First-principles data

[r2SCAN+rVV10] Ba5P8 (space group No. 12): second-order elastic constant C46 = 7.9 GPa
[r²SCAN] Sc3RhSi3 (space group No. 62) (remark: metallic, and in good metals electrons carry most of the heat): K/G = 1.55, longitudinal sound velocity = 7.26 km/s, transverse elastic wave velocity v_t = 4.27 km/s, mean sound velocity v_m = 4.73 km/s, T_Debye = 547 K, minimum lattice thermal conductivity κ_min = 1.3 W/mK